Simulation summary

triclinic Al7MgLu7SiO24 (space group P1, #1) by r2SCAN -> volume of the unit cell (40 atoms) 389.6 Å³